Computed values

- CaYAsS (space group R3m): PET-OMAD-S (machine-learned potential) volume of the unit cell (hexagonal axes, Z = 3) 280.1 Å³
- Fe4NiSn4 (space group C2/m): r2SCAN unit-cell volume 321.3 Å³, number of formula units Z 2
- Sn2SiC (space group R3m): PET-OMat-S (machine-learned potential) conventional cell volume (hexagonal axes, Z = 3) 262.0 Å³, volume per atom 21.84 Å³
- WTaCuAl5 (space group P4/mmm): PBE conventional cell volume (Z = 1) 122.4 Å³, volume per atom 15.30 Å³
- NaSnAs (space group P63mc): r²SCAN+rVV10 unit-cell volume 166.1 Å³, number of atoms in the cell 6, volume per atom 27.69 Å³
- Li4Cr2TcO7 (space group P1): r²SCAN+rVV10 unit cell volume 120.7 Å³, number of atoms in the cell 14
- MgPdZn2 (space group Fm-3m): PBE unit cell volume (Z = 4) 244.0 Å³
- AgSnSiAs3 (space group P1): PBEsol unit cell volume 294.1 Å³, number of formula units Z 2
- D022 TaAl3 (space group I4/mmm): r2SCAN unit cell volume 125.0 Å³, number of atoms in the cell 8
- α-magnesium sesquicarbide: PET-OMat-S (machine-learned potential) volume of the unit cell 128.6 Å³, number of atoms in the cell 10
- Pd2ZrIn (space group Fm-3m): revPBE unit cell volume 296.2 Å³, number of atoms in the cell 16, volume per atom 18.51 Å³
- hexagonal diamond (carbon): r2SCAN volume of the conventional unit cell 22.68 Å³, number of atoms in the cell 4, volume per atom 5.670 Å³
- O3-NaRuO2: r²SCAN+rVV10 volume of the unit cell (hexagonal axes) 127.3 Å³, number of formula units Z 3, volume per atom 10.61 Å³
- cadmium tetraphosphide (space group P21/c): PBE0 conventional cell volume 206.2 Å³, number of formula units Z 2, volume per atom 20.62 Å³
- CSi5 (space group C222): r2SCAN unit cell volume (24 atoms) 392.2 Å³
- Sr2LaNbO6 (space group I4/m): SevenNet-l3i5 (machine-learned potential) conventional cell volume 312.0 Å³, number of formula units Z 2